DFT results

formula	space group	case	functional	scalar surface stress ½ Tr f (positive if tensile) [N/m]
Ge$_{5}$Te$_{4}$Se(1 1 -1) slab	C2/m, #12	terminated by a half layer of Se over Ge	r2SCAN+rVV10	-0.3
SnBi$_{3}$(10-11) slab	R-3m, #166	terminated by 2 Bi over SnBi	r2SCAN+rVV10	0.5
SrZnV$_{2}$O$_{7}$(1 0 -1) slab	P2$_{1}$/c, #14	terminated by O over ZnO and VO	r2SCAN meta-GGA	1.1
Ti3As	P42/n	(001) surface, ending in As (out of TiAs) over Ti (out of TiAs) and Ti	r2SCAN meta-GGA	1.2
La$_{3}$BO$_{3}$N$_{2}$(1 0 1) slab	Pnma, #62	terminated by LaN over O	r2SCAN meta-GGA	1.5
MgZr$_{3}$N$_{4}$(1 0 0) slab	I4/mmm, #139	terminated by MgZr$_{3}$N$_{4}$ over MgZr$_{3}$N$_{4}$	r2SCAN meta-GGA	3.2
CoAl$_{6}$(1 1 1) slab	Cmcm, #63	terminated by Al over Al, Al and Al	r2SCAN meta-GGA	2.8
SrCu$_{4}$Sn$_{2}$(1 0 1) slab	I4/mcm, #140	terminated by Cu over Sn	r2SCAN meta-GGA	1.3
Bi$_{4}$FeS$_{7}$(3 1 -1) slab	C2/m, #12	terminated by S over Bi	r2SCAN meta-GGA	-0.1
Ho$_{6}$Co$_{2}$Al(1 0 1) slab	Immm, #71	terminated by a half layer of Al over Co	r2SCAN meta-GGA	0.3
Y$_{2}$V$_{2}$O$_{7}$(2 1 1) slab	Fd-3m, #227	terminated by a half layer of YV over 2 O	r2SCAN meta-GGA	0.0
Nb10Si6C	P-31m	(10-10) surface, ending in 2 Si over 2 Nb	r2SCAN meta-GGA	4.3